First-principles data

According to r2SCAN, FePd₅Pt₂ [Pbam] has a Fe 3d projected DOS at the Fermi level (states/eV per Fe atom) of 0.37, a Pd 4d projected DOS at the Fermi level (states/eV per Pd atom) of 0.81 and a Pt 5d projected DOS at the Fermi level (states/eV per Pt atom) of 0.89.